With PBEsol, we obtain for ZrRuNiSi₂ (I4̄m2, No. 119) a B0 of 197 GPa.
With r2SCAN, we obtain for KNa₂Al₃F₁₂ (C2/m, No. 12) a theoretical density of 2.51 g/cm3 and an atomization energy per atom of 4.93 eV per atom.
With r2SCAN+rVV10, we obtain for Si(OH)₂F₂ (P2₁/c, No. 14) a theoretical density of 3.13 g/cm3 and an atomization energy per atom of 4.77 eV per atom.
Calculations on KMgP (P4/nmm, No. 129) with r2SCAN+rVV10 yield a formation energy from the elements of -0.82 eV per atom.
With diffusion Monte Carlo on cohesion (with LDA's fixed nodes, against r2SCAN+rVV10), we obtain for Na3As-type Na₃Sb a DMC correction to E_coh of -0.06 eV per atom.
Calculations on InAl₂PAs₂ (I4̄m2, No. 119) (under biaxial strain of +1.5% in the (001) plane) with GFN1-xTB (tight binding) yield a total energy per atom referenced to zero strain of 2.011 meV atom⁻¹ and a mean in-plane stress (negative in compression) of 0.906 GPa.
With PBEsol+DMFT at 600 K, we obtain for LiMnRuBr6 (P312) (double counting: following, kelvin: 600) a magnetic-ion PDOS normalized to the total DOS at the poorer DMFT gap edge (0 when the gap is absent or determined by a wide band) of 79 %.
Calculations on NaTl₂ (Fd3̄m, No. 227) with r2SCAN yield a mean atomic volume of 31.4 Å3/atom.
With PET-OMat-S (machine-learned potential), we obtain for NaAs3 (R-3m) a mean atomic volume of 35.7 Å3/atom.
Calculations on Ca₂LaSbO₆ (Pc, No. 7) (temperature: 300) with Boltzmann equation in r2SCAN yield a lattice thermal conductivity (κxx + κyy + κzz)/3 at 300 K in r2SCAN of 2.22 W/(m·K), a lowest principal lattice thermal conductivity at 300 K from the phonon Boltzmann equation with r2SCAN force constants of 2.13 W/(m·K), a κL anisotropy (max/min) at 300 K from the r²SCAN phonon BTE of 1.07, a mean relative phonon linewidth at 300 K (r2SCAN) of 3.3 % and a fraction of the phonon thermal conductivity carried by interband tunneling at 300 K (r2SCAN BTE) of 21 %.
With HSEsol, we obtain for K₂SiAs₂ (Ibam, No. 72) a calculated VBM–CBM gap of 1.67 eV.
Calculations on HfTc2Sb (Fm-3m) with r2SCAN yield a mean atomic volume of 16.7 Å3/atom.